r2SCAN gives BaLa2O2 (I4/mmm) a formation enthalpy of -2.43 eV/atom.